First-principles data

Calculations on Br2 I1 O1 Rb5 (space group Immm, orthorhombic) with r²SCAN+rVV10 yield a mean atoms-in-molecules (AIM) charge on Rb of 0.80 e, a mean atoms-in-molecules (AIM) charge on O of -1.51 e, a mean atoms-in-molecules (AIM) charge on I of -0.83 e and a mean atoms-in-molecules (AIM) charge on Br of -0.84 e.